Simulation summary

compound  space group  case  measured  theory  remark  result
rhombohedral La₂NiAg  R3m  -  -  PET-OMat-S (machine-learned potential)  -  ΔE_f -0.22 eV/atom
Sc5HfGa6  Immm  -  -  r²SCAN  -  reflectivity at 450 nm 56 %; reflectivity at 550 nm 58 %; reflectivity at 633 nm 60 %; reflectivity at 650 nm 60 %
BaCaSn  Pnma  electrons  -  r²SCAN + SOC  The undoped crystal's own electrons and holes change the coefficient by 10 μV/K or more up to 10¹⁸ per cm³ at 600 K and up to 10¹⁹ at 900 K, and the second set's often at heavier doping and lower temperature too. Those values hang on the gap, and on giving electrons and holes the same relaxation time. r2SCAN usually makes a gap too narrow. HSE06 gives these bands a gap of 0.57 eV  maximum power factor divided by relaxation time at room temperature with a Seebeck coefficient magnitude of at least 100 μV/K 3.0 ×10¹⁰ W/(m K² s); maximum power factor divided by relaxation time at 600 K with a Seebeck coefficient magnitude of at least 100 μV/K 9.7 ×10¹⁰ W/(m K² s)
α-pentatantalum trisilicide  -  -  -  r²SCAN  -  bulk modulus 230 GPa
hexagonal TaCuAl  P6̄2m  at the lattice parameters of TaIrAl  -  r²SCAN+rVV10  -  density of electronic states g(E) within roughly 0.2 eV on either side of the Fermi level 0.694 states/eV per atom
tetragonal Li₂SrCoO₄  I4̄2m  -  -  r²SCAN+U  -  VBM offset between the two spin channels 0.13 eV; CBM offset between the two spin channels 3.36 eV
monoclinic sodium oxalate  P2₁/c  -  -  r²SCAN  -  elastic shear modulus 20.2 GPa; modulus of elasticity 52.3 GPa; Poisson coefficient 0.30; mass density 2.39 g/cm³; bulk modulus under hydrostatic loading 39.1 GPa; universal anisotropy index (5G_V/G_R + K_V/K_R − 6) 1.1
alpha-zinc pyrovanadate  -  substitutional Pm impurity at the Zn site (Pm_{Zn})  -  r²SCAN with HSE06 band edges  further charges may be stable  FWHM at room temperature of the luminescence from hole capture by a centre of charge 0 0.63 eV
orthorhombic Ca₂RuZn₂  Immm  -  -  r²SCAN  -  bulk modulus 50 GPa
Na4CuPoO6  C2/c  -  -  r²SCAN+U  -  V/N 12.3 Å^3/atom
NaGaAs  C2/m  -  -  r²SCAN shifted to the HSE06 gap  -  n_∞ 3.19; optical dielectric constant 10.2; index of refraction n for 589 nm light 3.61; static electronic birefringence 0.427; birefringence (λ = 589 nm) 0.290; threshold energy for direct absorption of 1 per micrometer 1.02 eV
monoclinic Co₃Pt  C2/m  -  Co3Pt (hexagonal, P63/mmc): saturation magnetisation 1.382 T  r²SCAN  -  net magnetization 1.46 T; P(E_F) -61 %